Simulation summary

Formula	Space group	System	Functional	Remark	Result
TiWCoCu	Pmmm	-1% uniaxial strain along [001]	MACE-MPA-0 (machine-learned potential)	-	lowest optical-branch frequency at the BZ center (negative for an imaginary mode) 78.88 cm⁻¹
MoSi2-type Ti2Pd	-	-2.25% uniaxial strain parallel to [100]	DFT-LDA	-	lowest optical-branch frequency at the BZ center (negative for an imaginary mode) 160.3 cm⁻¹
Ca2LaAlO	P4/mmm, tetragonal	-	r2SCAN meta-GGA	-	E_f -1.4 eV/atom
BaPd2Ge2	P4/nmm, tetragonal	-	r2SCAN meta-GGA	-	unscreened Drude plasma energy 4.52 eV; minimum unscreened ħω_p over polarizations 2.60 eV; lowest plasmon frequency 12.25 eV; plasmonic quality factor −ε_1/ε_2 at 633 nm 0.95; solar-weighted absorptance of an optically thick sample 36 %; T_vis of a 10 nm film 42 %
Sr3Lu2O6	I4/mmm	-	r²SCAN + spin-orbit coupling	-	r2SCAN+SOC band gap 2.89 eV
C10H26O6P2Sn	P-1	-	r²SCAN+rVV10	-	shear modulus 6.0 GPa; E 15.4 GPa; Poisson's ratio (μ) 0.27; volumetric mass density 1.73 g/cm^3; bulk modulus −V(∂P/∂V) 10.4 GPa; universal elastic anisotropy (A_U) 3.9
K2BiInBr6	R3, rhombohedral	-	r²SCAN+rVV10	-	energy above the convex hull 71 meV per atom; crystal binding energy relative to isolated atoms 2.85 eV/atom; volumetric mass density 3.89 g/cm^3; formation energy with SOC -1.220 eV/atom
hexagonal Ti2GaN(0001) on top of cubic Rh(111)	-	-	r²SCAN+rVV10	-	W_sep 6.24 J/m²; shortest nearest-neighbour distance across the interface 2.34 Å; contact potential V_c -0.317 eV
aluminum selenide (Al2Se3)	P3m1, trigonal	-	r²SCAN+rVV10	-	CBM effective mass 0.37 m_e
TaNiSe3	Ama2, orthorhombic	-	r²SCAN+rVV10	-	imaginary part of the interband dielectric function at 3 eV 8.1; imaginary part of the interband dielectric function at 5 eV 5.7
Y2AgP2O	C2/m, monoclinic	conduction-band electrons	HSE06 + spin-orbit coupling	-	maximum power factor per unit relaxation time (PF/τ) at room temperature 8.1 ×10¹⁰ W/(m K² s); maximum power factor per unit relaxation time (PF/τ) at 600 K 16 ×10¹⁰ W/(m K² s); maximum power factor per unit relaxation time (PF/τ) at 900 K 23 ×10¹⁰ W/(m K² s)
tetragonal Ag$_{6}$O$_{8}$SeSi	I4$_{1}$/amd, No. 141	substitutional Pr impurity at the Ag site, defect on 8e at 0, 0.25, 0.11, at the chemical potentials of the phases the host would decompose to	r²SCAN with HSE06 band edges	further charges may be stable	formation energy ΔE_f with the Fermi level at the center of the bandgap 2.71 eV
SrHf(BO3)2	R-3, rhombohedral	-	r²SCAN+rVV10	-	bulk modulus B_0 117 GPa
Ba2Ga4Al	P21/m	-	r2SCAN meta-GGA	-	volume 26 A^3/atom
praseodymium oxybromide (PrOBr)	P4/nmm, tetragonal	-	r2SCAN meta-GGA	-	main component V_zz of the EFG tensor at O 0.34 ×10²¹ V/m²; EFG asymmetry parameter η at the O site 0.00; O quadrupolar coupling magnitude 0.208 MHz; position of the highest-frequency peak in the oxygen NQR spectrum 0.062 MHz; main component V_zz of the EFG tensor at Br -4.27 ×10²¹ V/m²; EFG asymmetry parameter η at the Br site 0.00
Ti6Ge5	Ibam, orthorhombic	-	r2SCAN meta-GGA	-	average on-site force constant of Ti 159 N/m; average on-site force constant of Ge 158 N/m